Calculated properties

According to DFT (PBE), N3Sc2Y (P-3m1) has a unit cell volume (Z = 1) of 75.46 Å³.

At the DFT (PBE) level, Pd3AgCu2Sn2 (Pm) shows a unit cell volume of 130.9 Å³, a number of formula units Z of 1 and a volume per atom of 16.36 Å³.

According to r2SCAN meta-GGA, Al2CoMn (P4/mmm) has a unit cell volume (4 atoms) of 49.60 Å³.

At the r2SCAN meta-GGA level, C26PmTa25 (R-3) shows a unit cell volume (hexagonal axes, 156 atoms) of 1763 Å³.

At the r2SCAN+rVV10 level, MnO4Pd (C2/m) (remark: not the ground state) shows a unit cell volume (12 atoms) of 129.9 Å³ and a volume per atom of 10.83 Å³.

According to DFT (PBEsol), MgPt4Zn3 (I4/mmm) has a unit cell volume of 228.4 Å³ and a number of formula units Z of 2.

At the PET-OMat-S (machine-learned potential) level, Ca5S4Se (C2/m) shows a unit cell volume of 479.9 Å³ and a number of formula units Z of 2.

According to rev-vdW-DF2, AgSe2Tl (P-31m) has a unit cell volume (24 atoms) of 681.8 Å³.

According to HSE12, MgScZr (P3m1) has a unit cell volume of 72.03 Å³ and a number of atoms in the cell of 3.

At the r2SCAN meta-GGA level, Ir2Mn5 (C2/m) shows a unit cell volume of 195.6 Å³, a number of formula units Z of 2 and a volume per atom of 13.97 Å³.

According to SevenNet-l3i5 (machine-learned potential), Al2OY6 (Fm-3m) has a unit cell volume (36 atoms) of 875.0 Å³.

According to r2SCAN meta-GGA, HfO8Zr3 (I-42m) has a unit cell volume of 270.0 Å³ and a number of formula units Z of 2.

According to r2SCAN meta-GGA, CrB-type YGe (Cmcm) has a unit cell volume (8 atoms) of 181.9 Å³.

According to r2SCAN meta-GGA, Mo2Pt3 (P-3m1) has a unit cell volume (10 atoms) of 155.9 Å³.

According to DFT-LDA, AlCuMo3Nb3 (Pmm2) has a unit cell volume of 122.4 Å³ and a number of atoms in the cell of 8.

According to EAM (force field), CoFe2Ni3Pt6 (C2/m) has a unit cell volume (Z = 2) of 305.4 Å³.

At the HSE06 hybrid DFT level, Ga2GeMgN4 (Pmn2_1) shows a unit cell volume (16 atoms) of 184.3 Å³.

According to r2SCAN meta-GGA, Ni2Mn8N9 (Cmmm) has a unit cell volume (Z = 2) of 353.0 Å³.

According to DFT (PBE), Cs2LaLuS4 (C2/m) has a unit cell volume (16 atoms) of 489.1 Å³.

According to DFT-LDA, Ge2Y2Te5 (P-3m1) has a unit cell volume of 263.7 Å³ and a number of formula units Z of 1.

At the DFT (PBEsol) level, Ga2Al5P4As3 (R3m) shows a unit cell volume (hexagonal axes) of 897.8 Å³ and a number of formula units Z of 3.

At the PBE+U level, AlEu2P3Sr (Cmce) shows a unit cell volume of 1476 Å³, a number of atoms in the cell of 56 and a volume per atom of 26.36 Å³.

According to r2SCAN+U, Na2O2Zn (Ibam) has a unit cell volume (20 atoms) of 261.2 Å³.

At the HSE12s level, BiF4K (I4_1/amd) shows a unit cell volume of 387.7 Å³ and a number of formula units Z of 4.

According to r2SCAN meta-GGA, LiLaSb (F-43m) has a unit cell volume of 311.0 Å³, a number of atoms in the cell of 12 and a volume per atom of 25.92 Å³.

At the r2SCAN+U level, CoMnTeO6 (P-421m) shows a unit cell volume (Z = 2) of 189.7 Å³ and a volume per atom of 10.54 Å³.

According to SOGGA11, β-HgS (F-43m) has a unit cell volume (Z = 4) of 229.9 Å³.

At the PET-MAD-S 1.6 (machine-learned potential) level, AlC2Mo4Zn (P-6m2) shows a unit cell volume of 107.0 Å³, a number of formula units Z of 1 and a volume per atom of 13.38 Å³.

At the HISS+SOC level, F4La2S2Sr (I4/mmm) shows a unit cell volume of 323.5 Å³ and a number of formula units Z of 2.

At the r2SCAN meta-GGA level, CsMgZn3P3 (Pmm2) shows a unit cell volume of 178.0 Å³ and a number of atoms in the cell of 8.

At the r2SCAN meta-GGA level, GeTaO4 (Cmcm) shows a unit cell volume of 291.6 Å³ and a number of formula units Z of 4.

At the PET-MAD-S 1.6 (machine-learned potential) level, Au4Ca3Li4Y (Cm) shows a unit cell volume of 519.6 Å³ and a number of atoms in the cell of 24.